Simulation summary

| crystal | symmetry | theory | onset of direct absorption at 1 per μm [eV] | theoretical onset above band gap [eV] | onset of direct absorption at 10 per μm [eV] | direct absorption at 589 nm [per μm] | efficiency of an ideal solar cell 0.5 μm thick by direct absorption [%] |
|---|---|---|---|---|---|---|---|
| K4TlCl5 | Immm | r2SCAN shifted to the HSE06 gap + spin-orbit coupling | 4.42 | 0.08 | 4.42 | 0.00 | 0.0 |
| KCaPuCl6 | P-31c | r2SCAN+rVV10 shifted to the HSE06 gap | 6.00 | 2.32 | 6.29 | 0.00 | 0.0 |
| Rb6BrCl5 | No. 12 | r2SCAN+rVV10 shifted to the HSE06 gap | 6.06 | 0.03 | 6.95 | 0.00 | 0.0 |
| FrLiMgTe2 | I-4m2 | r2SCAN shifted to the HSE06 gap + spin-orbit coupling | 2.96 | 0.07 | 3.96 | 0.00 | 4.9 |
| Ba4Mn3ThO12 | No. 166 | r2SCAN+U shifted to the HSE06 gap | 4.21 | 0.13 | 4.35 | 0.00 | 0.0 |
| LaAlO3 | P-1 | r2SCAN shifted to the HSE06 gap | 6.28 | 0.26 | 6.56 | 0.00 | 0.0 |
| C16H10F2N2 | No. 14 | r2SCAN+rVV10 shifted to the HSE06 gap | 3.66 | 0.39 | 3.66 | 0.00 | 0.6 |
| NaLi2NpI6 | No. 146 | r2SCAN+rVV10 shifted to the HSE06 gap | 4.48 | 0.98 | 4.62 | 0.00 | 0.3 |
| CoCrF5 | No. 71 | r2SCAN+U shifted to the HSE06 gap | 5.56 | 0.64 | 6.40 | 0.00 | 0.0 |
| TlPbI2Br | No. 63 | r2SCAN+rVV10 shifted to the HSE06 gap | 3.20 | 0.19 | 3.61 | 0.00 | 3.1 |
| orthorhombic perovskite BiInO3 | No. 33 | r2SCAN shifted to the HSE06 gap + spin-orbit coupling | 3.86 | 0.09 | 3.94 | 0.00 | 0.1 |
| C13H13NO3 | No. 4 | r2SCAN+rVV10 shifted to the HSE06 gap | 4.44 | 0.26 | 5.16 | 0.00 | 0.0 |
| Hf2(CN2)N2 | P-3m1 | r2SCAN shifted to the HSE06 gap | 4.22 | 0.68 | 4.73 | 0.00 | 0.0 |
| ordered K0.25Li0.75CuF3 | No. 12 | r2SCAN shifted to the HSE06 gap | 4.55 | 0.08 | 4.70 | 0.00 | 0.0 |
| Hg2Zn2O2(SeO4)2·H2O | No. 57 | r2SCAN shifted to the HSE06 gap | 4.24 | 0.87 | 5.16 | 0.00 | 0.1 |
| Ca2RuF8 | No. 12 | r2SCAN shifted to the HSE06 gap | 4.13 | 1.23 | 6.22 | 0.00 | 0.2 |